orthorhombic ordered Cd0.5Zn0.5Se in #31, Se_Cd defect by r2SCAN+rVV10 with HSE06 band edges (remark: further charges may be stable) → no-phonon line energy for hole trapping by the defect in charge state -2 1.46 eV, relaxation energy E_rel (hole capture, initial charge -2) 0.48 eV, ⟨ħω⟩ (h⁺ capture, initial q = -2) 14 meV, Huang–Rhys factor S (lower bound, hole capture, q = -2) 35.5, classical hole capture barrier from the configuration coordinate diagram (initial charge -2) 0.49 eV, photoluminescence peak energy for radiative recombination of a valence-band hole with the defect in charge state -2 0.98 eV
Ba2Zr7O16 in R-3, interstitial Ba by r2SCAN with HSE06 band edges (remark: further charges may be stable) → no-phonon line energy for hole trapping by the defect in charge state +1 4.12 eV, relaxation energy E_rel (hole capture, initial charge +1) 0.86 eV, ⟨ħω⟩ (h⁺ capture, initial q = +1) 66 meV, Huang–Rhys factor S (lower bound, hole capture, q = +1) 13.0, classical hole capture barrier from the configuration coordinate diagram (initial charge +1) 3.10 eV, photoluminescence peak energy for radiative recombination of a valence-band hole with the defect in charge state +1 3.26 eV
2H-tungsten diselenide, Sc_W defect by DFT-HSE06 (remark: further charges may be stable) → zero-phonon line (ZPL) for electron capture at q = 0 1.06 eV, E_rel (e⁻ capture at q = 0) 0.02 eV, peak photon energy emitted if electron capture by the 0 charge state is radiative 1.04 eV, full width at half maximum of the emission band at 300 K for electron capture at charge 0 0.08 eV
minrecordite CaZnC2O6, Nd_Ca defect by r2SCAN with HSE06 band edges → no-phonon line energy for hole trapping by the defect in charge state -1 4.93 eV, relaxation energy E_rel (hole capture, initial charge -1) 1.74 eV, ⟨ħω⟩ (h⁺ capture, initial q = -1) 90 meV, classical hole capture barrier from the configuration coordinate diagram (initial charge -1) 1.46 eV, photoluminescence peak energy for radiative recombination of a valence-band hole with the defect in charge state -1 3.19 eV, emission bandwidth at 300 K for hole capture by a center of charge -1 0.96 eV
tetragonal Sn2CdMgAs4 in #82, Co_Sn defect, Wyckoff 2d, x = 0, y = 0.5, z = 0.75 by r2SCAN+rVV10 with HSE06 band edges → zero-phonon line (ZPL) for electron capture at q = 0 0.43 eV, E_rel (e⁻ capture at q = 0) 0.13 eV, average vibrational quantum for electron capture by a centre of charge 0 20 meV, Huang–Rhys factor S (lower bound, electron capture, q = 0) 6.3, classical activation energy for non-radiative electron capture by a centre of charge 0 0.18 eV, peak photon energy emitted if electron capture by the 0 charge state is radiative 0.30 eV
wurtzite ZnS in P63mc, interstitial S by r2SCAN with HSE06 band edges → no-phonon line energy for hole trapping by the defect in charge state -2 2.74 eV, relaxation energy E_rel (hole capture, initial charge -2) 1.00 eV, ⟨ħω⟩ (h⁺ capture, initial q = -2) 17 meV, Huang–Rhys factor S (lower bound, hole capture, q = -2) 59.3, classical hole capture barrier from the configuration coordinate diagram (initial charge -2) 0.75 eV, photoluminescence peak energy for radiative recombination of a valence-band hole with the defect in charge state -2 1.74 eV
monoclinic yttrium carbodiimide (Y2(CN2)3) in #12, Si_N defect, 4i site at (0.31, 0, 0.67) by r2SCAN with HSE06 band edges (remark: further charges may be stable) → no-phonon line energy for hole trapping by the defect in charge state -1 1.94 eV, relaxation energy E_rel (hole capture, initial charge -1) 0.70 eV, ⟨ħω⟩ (h⁺ capture, initial q = -1) 48 meV, photoluminescence peak energy for radiative recombination of a valence-band hole with the defect in charge state -1 1.24 eV, emission bandwidth at 300 K for hole capture by a center of charge -1 0.51 eV
orthorhombic BaCa2C2O6F2 in #63, V_F defect by r2SCAN with HSE06 band edges (remark: further charges may be stable) → no-phonon line energy for hole trapping by the defect in charge state 0 5.24 eV, relaxation energy E_rel (hole capture, initial charge 0) 1.37 eV, ⟨ħω⟩ (h⁺ capture, initial q = 0) 46 meV, Huang–Rhys factor S (lower bound, hole capture, q = 0) 29.4, classical hole capture barrier from the configuration coordinate diagram (initial charge 0) 2.74 eV, photoluminescence peak energy for radiative recombination of a valence-band hole with the defect in charge state 0 3.87 eV